Calculated properties

When NaCuHfSeS₂ (space group Cmcm) is calculated with r2SCAN, the magnetic moment per formula unit is 0.00 μB.